Computed values

crystal  space group  case  method  remark  result
AgMgVO4  Pnma  V vacancy  r2SCAN with HSE06 band edges  further charges may be stable  ε(+1/0) − Ev 1.13 eV; Ec − ε(+1/0) 2.69 eV
CdGeN₂  #122  C substitutional on N  r2SCAN with HSE06 band edges  -  ε(+3/+2) − Ev 0.15 eV; Ec − ε(+3/+2) 1.87 eV; ε(0/-1) − Ev 1.48 eV; Ec − ε(0/-1) 0.54 eV
M-type YTaO₄  -  Y-on-Ta antisite  HSE06 hybrid DFT  further charges may be stable  ε(0/-1) − Ev 0.76 eV; Ec − ε(0/-1) 4.96 eV; ε(-1/-2) − Ev 1.33 eV; Ec − ε(-1/-2) 4.39 eV
AgIn₅Se₈  #111  In-on-Ag antisite  HSE06 hybrid DFT  further charges may be stable  ε(+2/+1) − Ev 1.12 eV; Ec − ε(+2/+1) 0.06 eV; ε(+1/0) − Ev 1.17 eV; Ec − ε(+1/0) 0.02 eV
4H-SiC  -  complex of O at an interstitial site and a P substitutional on C  r2SCAN meta-GGA  P_C–O_i(+1) is lower with its parts further apart  ε(+1/-1) − Ev 1.48 eV
AgCuCdSiTe₄  #82  Li substitutional on Cd  r2SCAN+rVV10 with HSE06 band edges  -  ε(0/-1) − Ev 0.04 eV; Ec − ε(0/-1) 1.13 eV
amorphous Al₅₀N₅₀  -  Hf substitutional on Al, mean over sites  r2SCAN meta-GGA  the same calculation in HSE06 failed its lab check in oxides; a learned potential made the glass  ε(+1/0) − Ev 2.37 eV; ε(0/-1) − Ev 2.56 eV; ε(+1/-1) − Ev 2.47 eV
GaAl2N3  Cc  interstitial Al  HSE06 hybrid DFT  -  ε(+3/+1) − Ev 3.44 eV; Ec − ε(+3/+1) 1.13 eV; ε(+1/0) − Ev 4.15 eV; Ec − ε(+1/0) 0.42 eV
ordered Sn₀.₅Ge₀.₅Te  #62  vacant Ge site  HSE06 hybrid DFT  -  ε(0/-1) − Ev 0.01 eV; Ec − ε(0/-1) 0.58 eV; ε(-1/-2) − Ev 0.05 eV; Ec − ε(-1/-2) 0.55 eV
Na₂Ba₂UO₂S₄  #2  Nb substitutional on U  r2SCAN with HSE06 band edges  further charges may be stable  ε(+1/-1) − Ev 1.02 eV; Ec − ε(+1/-1) 1.53 eV
C22H14  P21  N on C's site, site 2a at 0.4 0.46 0.58  r2SCAN+rVV10 with HSE06 band edges  -  ε(+1/0) − Ev 1.19 eV; Ec − ε(+1/0) 1.77 eV
Ba₂ZnSi₂O₇  #15  vacant Zn site  r2SCAN with HSE06 band edges  -  ε(+2/+1) − Ev 1.01 eV; Ec − ε(+2/+1) 4.90 eV; ε(-1/-2) − Ev 2.34 eV; Ec − ε(-1/-2) 3.57 eV